compound & symmetry & functional & result \\
\hline
VYSe$_2$S$_2$ & P$\bar{1}$ & r2SCAN+rVV10 & monolayer thickness t (top to bottom atomic plane) 5.46 Å; stacking period per layer in the parent crystal 7.02 Å; nearest atom-pair distance across the interlayer gap 3.59 Å \\
Nb$_3$Br$_7$Cl & P3m1 & r2SCAN+rVV10 & monolayer thickness t (top to bottom atomic plane) 3.59 Å; relaxation strain of the exfoliated layer 0.0 %; stacking period per layer in the parent crystal 6.48 Å; nearest atom-pair distance across the interlayer gap 3.56 Å \\